We ran r2SCAN+U on Ni3Mn3Te2O16 (Cm) and found that its E_f is -1.3 eV per atom.
We ran r2SCAN+rVV10 on CsNaAgI3 (P2_1/m) and found that its E_f is -1.2 eV per atom.
We ran r2SCAN+rVV10 on Ba4InSb3O12 (I41/amd) and found that its E_f is -2.4 eV per atom.
When clinopyroxene CaCoGe2O6 is calculated with r2SCAN+U, the E_f is -2.2 eV per atom.
When BiHgZnBF4 (C2) is calculated with DFT (r2SCAN), the E_f is -1.9 eV per atom.
When Ba2PdO4 (Cmmm) is calculated with DFT (LDA), the E_f is -1.9 eV per atom.
We ran DFT (r2SCAN) on RhPtZnIn (F-43m) and found that its E_f is -0.5 eV per atom.
When SrCuRuO5 (C2/c) is calculated with DFT (r2SCAN), the E_f is -1.5 eV per atom.
We ran r2SCAN+rVV10 on Tl3Ce3ScS8 (R-3m) and found that its E_f is -1.7 eV per atom.
We ran r2SCAN+rVV10 on C6H6N4O4 (Cc) and found that its E_f is -0.1 eV per atom.
We ran r2SCAN+U on Cs3MoF6 (I4/mmm) and found that its E_f is -2.9 eV per atom.
When Na2BaMgI6 (Pc) is calculated with DFT (r2SCAN), the E_f is -1.6 eV per atom.